First-principles data

MnCo2CuN (P4/mmm)
functional: PBEsol+SOC
N(E) within ~0.2 eV of E_F: 1.026 states/eV per atom
largest single-site spin moment (m_max): 2.936 μB
maximum absolute site-resolved orbital moment m_orb: 0.024 μB

L12 Co₃Ti (Pm3̄m)
functional: BLYP+SOC
N(E) within ~0.2 eV of E_F: 1.248 states/eV per atom
largest single-site spin moment (m_max): 1.026 μB
maximum absolute site-resolved orbital moment m_orb: 0.056 μB

Sc2Ru3Sn (Cmmm)
functional: PBEsol
N(E) within ~0.2 eV of E_F: 0.693 states/eV per atom
Hill-averaged shear modulus G_H: 77.96 GPa
Hill Young's modulus E_H: 203.6 GPa
free-carrier plasma energy averaged over all directions: 4.830 eV
product of resistivity and electron mean free path, averaged over directions: 10.89 10⁻¹⁶ Ω m²
Voigt-Reuss-Hill Poisson ratio ν_VRH: 0.306

CoCu₂Nb (P4/mmm)
functional: LDA
N(E) within ~0.2 eV of E_F: 1.100 states/eV per atom
Fermi velocity averaged over the Fermi surface: 3.016 10⁵ m/s

Cr₂B₃ (Cmcm), uniaxial strain ∥ [010]: +1%
functional: r2SCAN
N(E) within ~0.2 eV of E_F: 0.570 states/eV per atom
elastic strain energy: 1.213 meV per atom
applied uniaxial stress (σ > 0 for tension): 5.416 GPa

Ba2Sr2Zn, (001) film, about 13 Å thick (on the ordered crystal's own axes), with Eu for the outermost Sr
functional: r2SCAN
N(E) within ~0.2 eV of E_F: 0.959 states/eV per atom
spin polarisation of the electronic states near the Fermi level: 38.65 %
largest single-site spin moment (m_max): 7.393 μB

Pt7Ni (Fm-3m), -3% uniaxial strain along [111]
functional: mBEEF
N(E) within ~0.2 eV of E_F: 1.438 states/eV per atom
spin polarisation of the electronic states near the Fermi level: -27.02 %
largest single-site spin moment (m_max): 1.145 μB

Sn₅Si₂C (Cmm2)
functional: HSE06
N(E) within ~0.2 eV of E_F: 0.308 states/eV per atom

TaNb₃AsBi₃ (Pmm2), uniaxial strain ∥ [010]: +1.2%
functional: r2SCAN+SOC
N(E) within ~0.2 eV of E_F: 0.268 states/eV per atom

Fe₂AsI (R3m), under 6 GPa pressure
functional: rev-vdW-DF2
N(E) within ~0.2 eV of E_F: 0.974 states/eV per atom
Fermi velocity averaged over the Fermi surface: 1.669 10⁵ m/s
spin polarisation of the electronic states near the Fermi level: 36.57 %
largest single-site spin moment (m_max): 1.847 μB

AuLa₂Ba (P4mm)
functional: LDA (VWN)
N(E) within ~0.2 eV of E_F: 1.363 states/eV per atom
Fermi velocity averaged over the Fermi surface: 2.569 10⁵ m/s

VPd2Cu, (110) film, about 8 Å thick, with Au for the outermost Cu
functional: r2SCAN
N(E) within ~0.2 eV of E_F: 0.784 states/eV per atom